Computed values

- CeOCl (Cmme): PBE magnetic moment per formula unit 0.00 μB
- Fe$_2$TeSO$_8$F$_2$ (C2, No. 5): PBE0 (remark: not the ground state) total spin moment 10.00 μB per formula unit
- nickel stannate (NiSnO$_3$) (R$\bar{3}$, No. 148): PBEsol (remark: other calculations of this phase find no net moment) total spin moment 2.0 μB/formula unit
- magnesium chromate (MgCrO$_4$) (Cmcm, No. 63): r2SCAN+rVV10 net moment per formula unit 0.00 μB
- CrSrGe$_2$O$_7$ (Cmcm, No. 63): r²SCAN (remark: another spin order may be lower) total magnetic moment per formula unit 2.00 μB
- SrCrFeP2 (I-4m2): MS-PBEl (remark: other calculations of this phase find no net moment) magnetic moment 3.43 μB per formula unit
- manganese oxyhydroxide (MnO(OH)) (Cm, No. 8): r²SCAN net moment per formula unit 0.00 μB
- ReTi$_{16}$C$_8$As$_7$ (P$\bar{6}$m2, No. 187): r²SCAN total magnetic moment per formula unit 0.00 μB
- yttrium amide (Y(NH$_2$)$_3$) (P6$_3$/m, No. 176): r2SCAN+D3 magnetic moment 0.00 μB/formula unit
- Ca3UO4(CO3)2 (P21/c): HSE06 M$_{tot}$ 0.00 μB per formula unit
- CuSi (Immm, No. 71): r²SCAN total magnetic moment 0.00 μB/formula unit
- Sn2SiS4 (Fd-3m): r²SCAN magnetic moment per formula unit 0.00 μB
- YB8 (R-3m): r²SCAN magnetic moment 0.00 μB per formula unit
- PSCl (Cc): rev-vdW-DF2 magnetic moment 0.00 μB per formula unit
- Rh$_4$LaSi$_4$ (I4/m, No. 87): r²SCAN total spin moment 0.00 μB per formula unit
- AlTcGe (C2/c, No. 15): r²SCAN magnetic moment 0.00 μB per formula unit